Computed values

Calculations on W substituting for Ti at the Ti5Si3(0001)/Si(111) interface (1.95×10¹⁴ per cm²) with HSE06 hybrid DFT (remark: an idealized interface; the same calculation in r2SCAN failed its lab check) yield a shift of the electron barrier (doped less clean) of -0.06 eV.